{"formula": "Tl₄AgScH₈", "sg": "Cmmm", "xc": "LDA", "volume of the unit cell [Å³]": 400.2, "number of atoms in the cell": 28}
{"formula": "2H-TaS2", "sg": "P63/mmc", "xc": "r2SCAN+rVV10", "unit cell volume [Å³]": 117.0, "number of atoms in the cell": 6, "volume per atom [Å³]": 19.50}
{"formula": "Cs₂MnBrCl₄", "sg": "P4/mmm", "xc": "r2SCAN+U", "volume of the unit cell [Å³]": 286.1, "number of atoms in the cell": 8, "volume per atom [Å³]": 35.76}
{"formula": "TeBrO3F5", "sg": "P21/c", "xc": "r2SCAN+rVV10", "unit-cell volume [Å³]": 580.0, "number of formula units Z": 4}
{"formula": "LaAuAl", "sg": "Imm2", "xc": "r²SCAN", "unit-cell volume [Å³]": 284.0, "number of formula units Z": 4}
{"formula": "InCuSb", "sg": "F4̄3m", "xc": "GGA-PBEsol", "unit-cell volume (Z = 4) [Å³]": 260.3}
{"formula": "KCrMo2O8", "sg": "P-3m1", "xc": "r²SCAN", "volume of the unit cell (12 atoms) [Å³]": 193.8, "volume per atom [Å³]": 16.15}
{"formula": "C15 ZrCo₂", "sg": "Fd3̄m", "xc": "MS2", "unit cell volume (24 atoms) [Å³]": 331.0}
{"formula": "CsLi₂BiBr₆", "sg": "R3̄", "xc": "LDA", "conventional cell volume (hexagonal axes) [Å³]": 1012, "number of formula units Z": 3}
{"formula": "rock-salt LaTe", "sg": "Fm3̄m", "xc": "r²SCAN", "unit cell volume (8 atoms) [Å³]": 273.5}
{"formula": "Ba2MnTl2O6", "sg": "I4/mmm", "xc": "PBE+U", "cell volume V (22 atoms) [Å³]": 364.1}
{"formula": "ferroelectric LiNbO₃", "sg": "R3c", "xc": "B3LYP", "unit cell volume (hexagonal axes) [Å³]": 324.3, "number of atoms in the cell": 30}
{"formula": "Nb₃Ti₄Mo", "sg": "P4/mmm", "xc": "r²SCAN", "unit cell volume [Å³]": 136.0, "number of atoms in the cell": 8}
{"formula": "Hf6ZnAl", "sg": "Fm-3m", "xc": "r²SCAN", "cell volume [Å³]": 635.8, "number of formula units Z": 4, "volume per atom [Å³]": 19.87}
{"formula": "HgZnSn₂Sb₄", "sg": "I4̄", "xc": "GGA-PBEsol", "volume of the conventional unit cell [Å³]": 521.8, "number of formula units Z": 2}
{"formula": "Y₂AgNiO₅", "sg": "Pna2₁", "xc": "r2SCAN+U", "unit-cell volume [Å³]": 492.5, "number of atoms in the cell": 36}